Computed values

compound & space group & method & remark & result \\
\hline
Hf4NiAl & I422 & HSE & - & cell volume V 229.4 Å³; number of atoms in the cell 12 \\
Be2Si & Fm-3m & LDA & - & cell volume V (12 atoms) 141.1 Å³ \\
BaCoNiP2 & I-4m2, No. 119 & MACE-MPA-0 (machine-learned potential) & - & cell volume V (10 atoms) 184.3 Å³ \\
Zr3Ti2VNi2 & C2, No. 5 & PET-OMat-S (machine-learned potential) & - & cell volume V 270.5 Å³; number of atoms in the cell 16; volume per atom 16.91 Å³ \\
Nb10Pb7 & P-31m & PET-MAD-S 1.6 (machine-learned potential) & - & cell volume V (17 atoms) 361.7 Å³ \\
YIn(BO3)2 & R-3, No. 148 & HSE & - & cell volume V (hexagonal axes, Z = 3) 334.8 Å³; volume per atom 11.16 Å³ \\
Ta3N2 & R-3c, No. 167 & r²SCAN & - & cell volume V (hexagonal axes, 30 atoms) 368.1 Å³ \\
In4AlAs2P3 & Imm2, No. 44 & r²SCAN & - & cell volume V 512.8 Å³; number of formula units Z 2 \\
InAl3B2N6 & P3m1 & GGA-PBE & - & cell volume V 119.3 Å³; number of formula units Z 1 \\
Mn2Ir4TlAl & P4/mmm, No. 123 & r²SCAN & not the ground state & cell volume V (Z = 1) 118.2 Å³ \\
Ti4ZnGeN2 & P-6m2, No. 187 & r²SCAN & - & cell volume V (Z = 1) 103.0 Å³; volume per atom 12.87 Å³ \\
ZrMoS4 & Pm & optB88-vdW & - & cell volume V (Z = 1) 121.0 Å³; volume per atom 20.16 Å³ \\
TiPtSSe3 & P3m1 & r2SCAN+D3(BJ) & - & cell volume V 127.6 Å³; number of formula units Z 1 \\
CsRb2Ag3BiSb & R3m, No. 160 & SCAN+rVV10 & - & cell volume V (hexagonal axes) 820.7 Å³; number of atoms in the cell 24 \\
RbAgAu2Se2 & C2/m, No. 12 & PET-OMat-S+D3(BJ) (machine-learned potential) & doubtful: it relaxed to a cell whose proportions differ from the given one's by over 8% & cell volume V (Z = 2) 333.7 Å³ \\
silicon diselenide & C2221, No. 20 & SevenNet-l3i5+D3(BJ) (machine-learned potential) & - & cell volume V (Z = 8) 672.1 Å³ \\